Computed values

| formula | symmetry | method | remark | result |
|---|---|---|---|---|
| amorphous Ta63Al24La13 oxide | - | r2SCAN+rVV10 | a learned potential made the glass | density 6.719 g/cm³; Young's modulus 93.516 GPa; mean coordination of the cations 5.589; mean bond length 2.035 Å; formation energy -3.166 eV/atom |
| magnesium yttrium copper silicide (MgYCu$_2$Si$_2$) | P$\bar{3}$m1, #164 | r2SCAN meta-GGA | - | density 4.996 g/cm³; mean distance to the nearest neighbour 2.534 Å; lattice constant a 4.097 Å; lattice constant c 6.780 Å; mean distance from the Cu site to its 3 nearest neighbours 2.380 Å |
| scandium cobalt silicide (Sc$_3$Co$_4$Si$_4$) | Immm, #71 | r2SCAN meta-GGA | - | density 5.14 g/cm³ |
| non-crystalline Si$_{0.61}$Al$_{0.3}$Ti$_{0.09}$O$_{1.66}$N$_{0.13}$ | - | a learned potential | - | density 2.492 g/cm³; number density 72.280 atoms/nm³; mean coordination of the cations 4.117 |
| GaTaO$_4$ (gallium orthotantalate) | C2/m, #12 | r2SCAN meta-GGA | - | density 6.962 g/cm³; mean distance to the nearest neighbour 1.892 Å; lattice constant a 12.52 Å; lattice constant b 3.811 Å; lattice constant c 6.613 Å; β of the conventional cell 107.9 ° |
| Ni2Ge3O8 | C2/m | r2SCAN+U | - | density 5.79 g/cm³; energy above competing phases 78 meV/atom |
| non-crystalline Al$_2$O$_3$-Ta$_2$O$_5$ (molar ratio 83:17) | - | r2SCAN+rVV10 | a learned potential made the glass | density 4.466 g/cm³; Young's modulus 160.073 GPa; mean coordination of the cations 4.893; mean bond length 1.849 Å; formation energy -3.180 eV/atom |
| Ga$_2$GeTe$_4$ | I$\bar{4}$, #82 | r2SCAN+rVV10 | elastically unstable | density 5.20 g/cm³ |